Simulation summary

r2SCAN+rVV10 run on RbEuCl3 (Pnma) finished: magnitude of CQ(Eu) = 29.6 MHz, highest ν_NQR(Eu) = 7.97 MHz
r2SCAN+rVV10 run on Rb2ZnSnTe4 (I-42m) finished: magnitude of CQ(Zn) = 2.18 MHz, highest ν_NQR(Zn) = 0.655 MHz, Vzz(Sn) = -2.12 ×10²¹ V/m², EFG asymmetry parameter η at the Sn site = 0.00, Vzz(Te) = 47.0 ×10²¹ V/m², EFG asymmetry parameter η at the Te site = 0.65
r2SCAN meta-GGA run on LiY2Ti2O5S2 (Immm) finished: magnitude of CQ(S) = 3.40 MHz, highest ν_NQR(S) = 1.71 MHz
r2SCAN meta-GGA run on SrMgIn4 (Immm) finished: magnitude of CQ(Mg) = 5.07 MHz, highest ν_NQR(Mg) = 1.34 MHz, Vzz(In) = 3.70 ×10²¹ V/m², EFG asymmetry parameter η at the In site = 0.13, magnitude of CQ(In) = 69.0 MHz, highest ν_NQR(In) = 11.5 MHz
r2SCAN meta-GGA run on CrB4 (Immm) finished: magnitude of CQ(B) = 0.943 MHz, highest ν_NQR(B) = 0.485 MHz
r2SCAN+U run on Rb2NpI2Cl4 (I4/mmm) finished: magnitude of CQ(I) = 205 MHz, highest ν_NQR(I) = 61.4 MHz, Vzz(Cl) = 2.88 ×10²¹ V/m², EFG asymmetry parameter η at the Cl site = 0.28, magnitude of CQ(Cl) = 5.69 MHz, highest ν_NQR(Cl) = 2.88 MHz
r2SCAN meta-GGA run on ScMgPd2Al2 (P-3m1) finished: magnitude of CQ(Mg) = 2.76 MHz, highest ν_NQR(Mg) = 0.828 MHz, Vzz(Pd) = 8.16 ×10²¹ V/m², EFG asymmetry parameter η at the Pd site = 0.00, magnitude of CQ(Pd) = 130 MHz, highest ν_NQR(Pd) = 39.1 MHz
r2SCAN+rVV10 run on KBaYBr6 (P-31c) finished: magnitude of CQ(Br) = 59.7 MHz, highest ν_NQR(Br) = 34.1 MHz
r2SCAN meta-GGA run on BaSrPt2Ga4 (Amm2) finished: magnitude of CQ(Sr) = 54.8 MHz, highest ν_NQR(Sr) = 8.42 MHz
r2SCAN meta-GGA run on V6GaAl (Pm-3) finished: magnitude of CQ(Ga) = 3.15 MHz, highest ν_NQR(Ga) = 1.58 MHz, Vzz(Al) = 0.46 ×10²¹ V/m², EFG asymmetry parameter η at the Al site = 0.00, magnitude of CQ(Al) = 1.62 MHz, highest ν_NQR(Al) = 0.487 MHz
r2SCAN+rVV10 run on C12H9ClN2O2Ru (P-1) finished: magnitude of CQ(Cl) = 26.1 MHz, highest ν_NQR(Cl) = 13.1 MHz
r2SCAN meta-GGA run on MnPt3Zn2 (P4/mmm) finished: magnitude of CQ(Zn) = 6.34 MHz, highest ν_NQR(Zn) = 1.90 MHz
r2SCAN meta-GGA run on Ti2MnCu (P4/mmm) finished: magnitude of CQ(Mn) = 9.34 MHz, highest ν_NQR(Mn) = 2.80 MHz, Vzz(Cu) = 0.59 ×10²¹ V/m², EFG asymmetry parameter η at the Cu site = 0.00, magnitude of CQ(Cu) = 3.15 MHz, highest ν_NQR(Cu) = 1.57 MHz
r2SCAN meta-GGA run on Ba2CeTcO6 (Fm-3m) finished: magnitude of CQ(Tc) = 0.288 MHz, highest ν_NQR(Tc) = 0.048 MHz, Vzz(O) = 2.85 ×10²¹ V/m², EFG asymmetry parameter η at the O site = 0.07, magnitude of CQ(O) = 1.76 MHz, highest ν_NQR(O) = 0.529 MHz
r2SCAN meta-GGA run on CaCrGe3 (P63/mmc) finished: magnitude of CQ(Cr) = 1.02 MHz, highest ν_NQR(Cr) = 0.512 MHz, Vzz(Ge) = 1.74 ×10²¹ V/m², EFG asymmetry parameter η at the Ge site = 0.63, magnitude of CQ(Ge) = 8.23 MHz, highest ν_NQR(Ge) = 1.33 MHz
r2SCAN meta-GGA run on ScPt2In (Cmcm) finished: magnitude of CQ(In) = 165 MHz, highest ν_NQR(In) = 25.4 MHz
r2SCAN+U run on MnScF7 (P21) finished: magnitude of CQ(Sc) = 17.5 MHz, highest ν_NQR(Sc) = 3.75 MHz
r2SCAN+rVV10 run on C11H6ClN4O3Re (P-1) finished: magnitude of CQ(Cl) = 26.7 MHz, highest ν_NQR(Cl) = 13.4 MHz
r2SCAN+rVV10 run on C14H24AuKN2O6S2 (P-1) finished: magnitude of CQ(N) = 3.19 MHz, highest ν_NQR(N) = 2.64 MHz, Vzz(S) = 20.7 ×10²¹ V/m², EFG asymmetry parameter η at the S site = 0.77, magnitude of CQ(S) = 34.8 MHz, highest ν_NQR(S) = 19.0 MHz
r2SCAN meta-GGA run on CaIn2Ga (I4/mmm) finished: magnitude of CQ(Ga) = 13.9 MHz, highest ν_NQR(Ga) = 6.93 MHz
r2SCAN+rVV10 run on LiTlReCl6 (P-31c) finished: magnitude of CQ(Cl) = 29.3 MHz, highest ν_NQR(Cl) = 14.8 MHz
r2SCAN+U run on CrHfTiO6 (P42nm) finished: magnitude of CQ(Hf) = 1426 MHz, highest ν_NQR(Hf) = 305 MHz, Vzz(Ti) = 2.65 ×10²¹ V/m², EFG asymmetry parameter η at the Ti site = 0.20, magnitude of CQ(Ti) = 15.8 MHz, highest ν_NQR(Ti) = 3.38 MHz
r2SCAN+rVV10 run on NiTh6Cl15 (Im-3m) finished: magnitude of CQ(Th) = 1329 MHz, highest ν_NQR(Th) = 398 MHz
r2SCAN meta-GGA run on Pd2CuAu (P4/mmm) finished: magnitude of CQ(Cu) = 0.331 MHz, highest ν_NQR(Cu) = 0.166 MHz
r2SCAN meta-GGA run on Cu2NiAl (Pmmn) finished: magnitude of CQ(Ni) = 7.54 MHz, highest ν_NQR(Ni) = 4.19 MHz, Vzz(Al) = 0.43 ×10²¹ V/m², EFG asymmetry parameter η at the Al site = 0.27, magnitude of CQ(Al) = 1.53 MHz, highest ν_NQR(Al) = 0.453 MHz
r2SCAN meta-GGA run on La2Ag4ZnGa3 (P-4m2) finished: magnitude of CQ(Zn) = 0.408 MHz, highest ν_NQR(Zn) = 0.122 MHz
r2SCAN meta-GGA run on Ca2TiSnSi2O10 (P-1) finished: magnitude of CQ(Ti) = 66.1 MHz, highest ν_NQR(Ti) = 14.1 MHz, Vzz(Sn) = -14.5 ×10²¹ V/m², EFG asymmetry parameter η at the Sn site = 0.22, Vzz(Si) = -0.97 ×10²¹ V/m², EFG asymmetry parameter η at the Si site = 0.66
r2SCAN meta-GGA run on CaMgAg4In2 (R-3m) finished: magnitude of CQ(Mg) = 0.326 MHz, highest ν_NQR(Mg) = 0.098 MHz, Vzz(In) = 3.16 ×10²¹ V/m², EFG asymmetry parameter η at the In site = 0.00, magnitude of CQ(In) = 58.9 MHz, highest ν_NQR(In) = 9.82 MHz
r2SCAN+U run on Sr2Cu2GaAlO7 (Ima2) finished: magnitude of CQ(Cu) = 47.1 MHz, highest ν_NQR(Cu) = 23.5 MHz, Vzz(Ga) = -9.04 ×10²¹ V/m², EFG asymmetry parameter η at the Ga site = 0.41, magnitude of CQ(Ga) = 37.4 MHz, highest ν_NQR(Ga) = 19.2 MHz
r2SCAN meta-GGA run on LaPd3B (P4mm) finished: magnitude of CQ(B) = 0.599 MHz, highest ν_NQR(B) = 0.300 MHz
r2SCAN meta-GGA run on Ru2AlGe (P4/mmm) finished: magnitude of CQ(Al) = 2.30 MHz, highest ν_NQR(Al) = 0.691 MHz, Vzz(Ge) = -1.42 ×10²¹ V/m², EFG asymmetry parameter η at the Ge site = 0.00, magnitude of CQ(Ge) = 6.75 MHz, highest ν_NQR(Ge) = 1.13 MHz
r2SCAN meta-GGA run on A15 Cr3Ge finished: magnitude of CQ(Ge) = 5.01 MHz, highest ν_NQR(Ge) = 0.836 MHz